First-principles data

Task: estimate the DFT (r2SCAN) result for Nb4TiSr3O15 (space group P4bm).
Answer: mass per unit volume 5.04 g/cm^3, decomposition energy ΔEd (compound minus competing phases) 48 meV/atom and crystal binding energy relative to isolated atoms 6.56 eV per atom

Task: estimate the r²SCAN+rVV10 result for AlNi2KO6 (space group C2/m).
Answer: mass per unit volume 3.66 g/cm^3 and crystal binding energy relative to isolated atoms 4.95 eV per atom

As measured, ZnCu2SiTe4 (I-42m) has a band gap of 1.47 eV (stannite, 300 K, direct).
Task: estimate the HSE06 with spin-orbit coupling result for ZnCu2SiTe4 (space group I-42m).
Answer: energy gap Eg from the HSE06 hybrid functional with spin–orbit interaction 0.98 eV, energy separation between the VBM and the split-off band in HSE06 0.728 eV, HSE06 spin-splitting energy ΔE at the VBM 0.000 meV, Rashba spin-orbit coupling parameter at the top of the valence band in HSE06 0.15 eV Å, spin splitting at the bottom of the conduction band with the HSE06 hybrid functional 17 meV and Rashba parameter at the conduction band minimum (HSE06) 0.45 eV Å

Task: estimate the PET-OMAD-S (machine-learned potential) result for ZnCdMgS3 (space group P3m1).
Answer: lowest ω_opt(Γ) (< 0 if imaginary) 41.60 cm^-1, κl,avg (300 K) 8.896 W/(m·K), κ_lat ⊥ c at 300 K 10.22 W/(m·K), κph ∥ c at 300 K 6.254 W/(m·K) and direction-averaged lattice contribution to the thermal conductivity at 300 K with every element isotopically pure 9.223 W/(m·K)

Task: estimate the PBE+D3 result for Al2PSb (space group P-4m2) (at 4 GPa).
Answer: volume per atom 23 Å³ per atom

Q: What does r²SCAN+rVV10 give for WAgCsO4 (space group I-4)?
A: The bulk elastic modulus is 21 GPa.

Task: estimate the DFT (PBE) result for Eu2NF2 (space group P-3m1).
Answer: magnetic moment per atom 2.6 μB per atom

Q: What does DFT (PBEsol) give for fluorite-type barium dichloride?
A: The Hill-averaged Poisson ratio is 0.328, the isotropic aggregate VP is 3.736 km/s, the transverse elastic wave velocity in the polycrystal is 1.892 km/s and the Debye characteristic temperature from elastic data is 200.1 K.

Task: estimate the PET-MAD-S 1.6 (machine-learned potential) result for In2CS (space group R3m).
Answer: volume per atom 21 Å³ per atom

Task: estimate the PET-OMAD-S (machine-learned potential) result for Al2AsBi (space group R3m) (at the lattice parameters of Al2AsSb).
Answer: lowest ω_opt(Γ) (< 0 if imaginary) 42.14 cm^-1

Q: What does r²SCAN+rVV10 give for YHCl (space group R-3m)?
A: The smallest principal value of ħω_p is 0.43 eV, the solar absorptance αs (flat surface) is 70 %, the −Re(ε)/Im(ε) at a wavelength of 633 nm is 0.00 and the reflectivity at 633 nm is 32 %.

Task: estimate the r²SCAN+U result for TaCoF6 (space group Fm-3m).
Answer: volume per atom 17 Å³ per atom

Q: What does PBEsol+DMFT at 600 K with U = 6.2 eV give for Y2Mn6O9 (space group P-31m) (u: 6.2, double counting: following, kelvin: 600)?
A: The spectral weight on magnetic ions normalised to the total at the poorer edge of the DMFT energy gap, assigned 0 if there is no gap or a broad band sets it is 0.0 %.

Task: estimate the PBE+D3(BJ) result for ordered BiScSe1.5Te1.5 (space group Cm) (P = 6 GPa).
Answer: volume per atom 24 Å³ per atom

Task: estimate the DFT (PBEsol) result for KRhC2N2 (space group Amm2).
Answer: volume per atom 17 Å³ per atom

Q: What does PET-OMAD-S (machine-learned potential) give for magnesium dioxide (space group R-3m) (under +1.8% shear between [1-100] and [0001])?
A: The elastic strain energy is 0.651 meV/atom and the stress in shear is 1.094 GPa.